At the r2SCAN + spin-orbit coupling level, Y₂TeO₆ (space group P2₁2₁2₁) shows a valence spin splitting of 2 meV and a conduction spin splitting of 0.00 meV.

At the r2SCAN + spin-orbit coupling level, KReO₄ (space group I4₁/a) shows a valence spin splitting of 0.00 meV, a valence spin splitting coefficient α of 0.00 eV Å, a conduction spin splitting of 0.00 meV and a conduction spin splitting coefficient α of 0.00 eV Å.

At the r2SCAN + spin-orbit coupling level, Ba₂IrTaO₆ (space group Fm-3m) shows a valence spin splitting of 0.00 meV, a valence spin splitting coefficient α of 0.00 eV Å, a conduction spin splitting of 0.00 meV and a conduction spin splitting coefficient α of 0.00 eV Å.

According to r2SCAN + spin-orbit coupling, AgAs₃O₈ (space group C2/m) has a valence spin splitting of 0.00 meV, a valence spin splitting coefficient α of 0.00 eV Å, a conduction spin splitting of 0.00 meV and a conduction spin splitting coefficient α of 0.00 eV Å.

According to r2SCAN + spin-orbit coupling, K3Ag3ZnF8 (space group R-3m) has a valence spin splitting of 0.00 meV, a valence spin splitting coefficient α of 0.00 eV Å, a conduction spin splitting of 0.00 meV and a conduction spin splitting coefficient α of 0.00 eV Å.

According to r2SCAN + spin-orbit coupling, AgMgF₃ (space group R-3) has a valence spin splitting of 0.00 meV, a valence spin splitting coefficient α of 0.00 eV Å, a conduction spin splitting of 0.00 meV and a conduction spin splitting coefficient α of 0.00 eV Å.

At the r2SCAN + spin-orbit coupling level, C₉H₂₀N₄ (space group Cmc2₁) shows a valence spin splitting of 0.00 meV and a conduction spin splitting of 0.00 meV.

At the r2SCAN + spin-orbit coupling level, Ca3WO6 (space group C2/m) shows a valence spin splitting of 0.00 meV, a valence spin splitting coefficient α of 0.00 eV Å, a conduction spin splitting of 0.00 meV and a conduction spin splitting coefficient α of 0.00 eV Å.

According to r2SCAN + spin-orbit coupling, MgAl₂Se₄ (space group I-42m) has a valence spin splitting of 0.00 meV, a conduction spin splitting of 0.00 meV and a conduction spin splitting coefficient α of 0.06 eV Å.

At the r2SCAN + spin-orbit coupling level, VF5 (space group Pnma) shows a valence spin splitting of 0.00 meV, a valence spin splitting coefficient α of 0.00 eV Å, a conduction spin splitting of 0.00 meV and a conduction spin splitting coefficient α of 0.00 eV Å.

At the r2SCAN + spin-orbit coupling level, BaS6 (space group Pbca) shows a valence spin splitting of 0.00 meV, a valence spin splitting coefficient α of 0.00 eV Å, a conduction spin splitting of 0.00 meV and a conduction spin splitting coefficient α of 0.00 eV Å.

According to r2SCAN + spin-orbit coupling, Ag3Ge5P6 (space group I-43m) has a valence spin splitting of 0.00 meV and a conduction spin splitting of 0.00 meV.